First-principles data

formula; space group; case; method; remark; result
rhombohedral Sn4InAu2; No. 166; -; HSE03+SOC; doubtful; near-Fermi-level density of states (DOS, window half-width ≈ 0.2 eV) 0.392 states/eV per atom
rhombohedral Hg5Se2Te3; No. 160; -; r2SCAN meta-GGA; without LO-TO splitting; maximum zone-center phonon frequency (no LO-TO splitting) 166 cm-1
Tm2GeI2; R-3m; -; r2SCAN+rVV10; -; electron effective mass 0.35 m_e
Ti2VPt; Ama2; -; r2SCAN meta-GGA; -; "EFG V_zz (V) 2.86 ×10²¹ V/m²; V quadrupolar asymmetry parameter η_Q 0.32; magnitude of e²qQ/h at the V site 3.59 MHz; maximum vanadium nuclear quadrupole resonance (NQR) frequency 0.762 MHz"
CsMnZrS3; Cmcm; -; r2SCAN+rVV10; -; DOS at E_F 0.22 per eV per atom
HT-PtTiGe; No. 62; -; DFT-LDA; -; cell volume per atom 14.9 Å3/atom
molybdenite (moly disulfide); No. 194; H–F defect pair (H_{i}–F_{S}); HSE06 hybrid DFT; -; "metastable (2+/+) double donor level above the valence band 0.37 eV; metastable (2+/+) double donor level below the conduction band 1.07 eV"
rhombohedral BiCdBaBr; No. 166; -; DFT (PBEsol); -; lowest optical-branch frequency at the BZ center (negative for an imaginary mode) 20.18 cm-1
monoclinic Ca3SiO4Cl2; No. 14; -; r2SCAN meta-GGA; -; hydrostatic bulk modulus 42.6 GPa
hexagonal Ir3Ca5O12; No. 189; 600 K; r2SCAN meta-GGA; -; "cubic-to-harmonic force ratio in percent at classical thermal displacements 22; 100 × τ_4ph⁻¹/τ_total⁻¹ for heat-carrying modes 14; percentage of lattice thermal conductivity from wave-like tunnelling 9"
trigonal Au2CaSrGe2; No. 164; -; r2SCAN meta-GGA; -; DOS at E_F 0.33 per eV per atom
monoclinic GeSiON2; No. 4; 600 K; r2SCAN meta-GGA; -; "lattice thermal conductivity κ_L 20 W/(m K); monoisotopic lattice thermal conductivity 20 W/(m K); lattice thermal conductivity of a polycrystal with 100 nm grains 9.9 W/(m K); thermal diffusivity α (lattice only) 7.3 mm²/s; C_V 2.74 MJ/(m³ K); heat-capacity-weighted mean anharmonic linewidth relative to frequency (%) 1.3"
orthorhombic Cu2LiKBr4; No. 23; uniaxially strained by +1% along [010], zero transverse strain; PBEsol+D3; -; calculated lowest direct band-gap energy E_dir 2.720 eV
B19 IrW; -; 300 K; r2SCAN meta-GGA; -; "median group velocity v_g of the heat carriers in the most thermally resistive direction 1.3 km s⁻¹; median heat-carrier lifetime in the least thermally conductive direction 37 ps"
orthorhombic NpSi; No. 62; -; r2SCAN meta-GGA; -; "CIELAB lightness L* 73; CIE a* 0.00; yellowness (b*) 0.00; chroma C* 1"
Sr2PdZnN; P21/m; -; r2SCAN meta-GGA; -; C46 4.0 GPa
AgIn5Se4S4; P-42m; -; HSE06 with spin–orbit coupling; -; n_i at 900 K 4e+16 cm^-3
1T-hafnium(IV) sulfide; -; native S interstitial (S_{i}), under the most favorable growth conditions for the defect; r2SCAN+rVV10 with HSE06 band edges; -; "defect formation energy at the valence band maximum (q = +2) 1.41 eV; defect formation energy at the valence band maximum (q = +1) 1.47 eV; defect formation energy at the valence band maximum (q = 0) 1.64 eV; defect formation energy at the valence band maximum (q = -1) 4.34 eV; defect formation energy at the valence band maximum (q = -2) 5.68 eV"
rhombohedral Fe12YB6; No. 166; -; r2SCAN meta-GGA; -; "μ_Y -0.20 Bohr magnetons; μ_B -0.19 Bohr magnetons"
trigonal AlInPAs; No. 156; -; QSGW; -; calculated bandgap energy 1.93 eV
tetragonal Ga3Fe2Mn4; No. 139; double counting: fixed, bands: r2scan, kelvin: 600; r2SCAN+DMFT at 600 K with a fixed double counting; -; "smaller of the magnetic-ion shares of the valence and conduction band edge states in DMFT, taken as 0 when no gap exists or a wide band sets it 0.00 %; DMFT average long-lived local moment per Fe atom 1.32 Bohr magnetons"
tetragonal Ir2NbHf; No. 123; -; r2SCAN meta-GGA; -; "ratio of absorption cross-section to particle volume for a small sphere suspended in water at wavelengths of 400 to 700 nm 9.1 μm²/μm³; ratio of absorption cross-section to particle volume for a small sphere suspended in water at wavelengths of 700 to 1350 nm 6.6 μm²/μm³"
orthorhombic Au5Cr2Si; No. 55; -; DFT (PBEsol); not the ground state; cell volume per atom 16.0 Å3/atom
rhombohedral Pt2VS6; No. 148; ferromagnetic (10-10) planes stacked antiferromagnetically; mBEEF; doubtful: it includes the strain energy of another functional's geometry; energy relative to the ferromagnetically initialized configuration -124.0 meV per V atom
Fe-langasite NbFe3Ba3Si2O14; -; -; r2SCAN+U; -; "5p orbital population per Ba atom (occupied states) 5.9; centre of gravity of the occupied Ba 5p states with respect to the top of the valence band -10.23 eV; 3d orbital population per Fe atom (occupied states) 5.7; centre of gravity of the occupied Fe 3d states with respect to the top of the valence band -5.16 eV; 4d orbital population per Nb atom (occupied states) 2.5; centre of gravity of the occupied Nb 4d states with respect to the top of the valence band -3.45 eV"
orthorhombic ZrY3N4(110) surface; No. 65; outermost layer a half-occupied layer of Y, subsurface 2 N; r2SCAN meta-GGA; -; WF 3.31 eV
tetragonal Al2Ir2Y; No. 129; -; r2SCAN meta-GGA; -; cell volume per atom 17.8 Å3/atom
cubic WMnSrRaO6; No. 216; -; r2SCAN+U; -; size of the spin moment per manganese atom with spin-orbit interaction included 4.23 Bohr magnetons
monoclinic Sn2Hg2Rb3Cs; No. 6; -; r2SCAN meta-GGA; -; "mean Bader atomic volume of cesium 44.2 Å^3; mean Bader atomic volume of rubidium 34.9 Å^3; mean Bader atomic volume of mercury 43.0 Å^3; mean Bader atomic volume of tin 55.0 Å^3"
triclinic C18H15ClN2; No. 2; -; r2SCAN+rVV10; -; electron effective mass 11.00 m_e
orthorhombic MnCaSrS3; No. 62; -; r2SCAN meta-GGA; -; "density of states effective mass for electrons 0.81 m_e; N_c at 300 K 1.8e+19 cm^-3; E(next same-spin CB) − E(lowest CB) 0.06 eV; effective hole mass 8.1 m_e; density-of-states mass m_d* for holes 6.3 m_e; effective density of states at the valence band edge at 300 K 4e+20 cm^-3"
orthorhombic K2TiO3 (potassium metatitanate); No. 63; -; r2SCAN with the gap of HSE06, with independent particles; -; "k (film, λ = 633 nm) 0.00; index of refraction of the film at 633 nm 1.81"